compound  symmetry  system  method  remark  result
Cu2Zn6Al  C2/m  -  r2SCAN meta-GGA  -  electric field gradient (EFG) Vzz at copper nuclei -1.13 ×10²¹ V/m²; quadrupole asymmetry parameter for copper 0.39; Cu quadrupolar coupling constant CQ (absolute value) 6.03 MHz; highest NQR transition frequency for Cu 3.09 MHz; electric field gradient (EFG) Vzz at aluminum nuclei 2.06 ×10²¹ V/m²; quadrupole asymmetry parameter for aluminum 0.40
tetragonal C6H4MoN6O8Zn2  No. 121  -  r²SCAN and r²SCAN+rVV10  -  optical dielectric constant 2.41; ionic dielectric constant 1.46; refr. index 1.55; birefringence δ 0.077; optical reflectivity at photon energies below Eg 0.047; αel 32.8 Å³ per formula unit
C8H7BrO2Ru  P-1  -  DD-RSH-CAM+SOC  -  theoretical band-gap energy 5.72 eV
rhombohedral MgLaPd2  No. 166  -  DFT (PBEsol)  -  volume 21.1 Å³/atom
RbTlPuF6  P-31c  -  r²SCAN+U  -  net magnetization 0.25 T
CuSCN  P63mc  -  r²SCAN shifted to the HSE06 gap  -  ordinary index no at 589 nm (E ⊥ c) 1.97; refractive index along the c axis at 589 nm 2.68
monoclinic HfTi4Ru  No. 12  -  r2SCAN meta-GGA  -  Ru quadrupolar coupling constant CQ (absolute value) 53.7 MHz; highest NQR transition frequency for Ru 14.6 MHz
tetragonal Cu(NO3)2(100) surface  No. 92  -  r²SCAN+U+rVV10  -  specific surface energy 0.43 J m-2
tetragonal TaPtRhZn  No. 119  -  HSE06 hybrid DFT  -  volume 14.8 Å³/atom
Fm-3m Pd (110) on top of F-43m CdTe (110)  -  -  r²SCAN+rVV10  this method failed a lab check: work of separation  work of separation W_sep 2.30 J m-2
orthorhombic CrFe2Zn  No. 35  -  r2SCAN meta-GGA  -  volume 12.0 Å³/atom
La2YCoSn  P4/mmm  -  r2SCAN meta-GGA  -  absorption cross section per particle volume (C_abs/V) for a small sphere immersed in water, 400 to 700 nm 14 μm²/μm³; absorption cross section per particle volume (C_abs/V) for a small sphere immersed in water, 700 to 1350 nm 5.3 μm²/μm³
orthorhombic RbPbPaS4  No. 74  -  r²SCAN + SOC  -  valence-band spin splitting Δv 0.00 meV; k-linear spin-splitting coefficient of the valence band 0.00 eV Å; spin-orbit-induced spin splitting in the conduction band 0.00 meV; linear spin-splitting coefficient of the conduction band 0.00 eV Å
tetragonal SrMg3TiN4  No. 88  Ti-site Al  r²SCAN with HSE06 band edges  further charges may be stable  luminescence band width at 300 K for capture of an electron by the defect with charge 0 0.44 eV
triclinic C12H36Br8N6O2Pd3  No. 2  -  r²SCAN + SOC  -  valence-band spin splitting Δv 0.00 meV; k-linear spin-splitting coefficient of the valence band 0.00 eV Å; spin-orbit-induced spin splitting in the conduction band 0.00 meV; linear spin-splitting coefficient of the conduction band 0.00 eV Å
monoclinic MnFeSe2I  No. 12  -  r²SCAN+rVV10  -  formation enthalpy -0.56 eV per atom